Computed values

With DFT-r2SCAN, we obtain for Ca2InSbO6 (space group R3) a unit-cell volume (hexagonal axes, Z = 3) of 385.0 Å³.